Computed values

When MnIrO4 in I41md is calculated with r2SCAN meta-GGA, the mean atomic volume is 9.9 Å3/atom.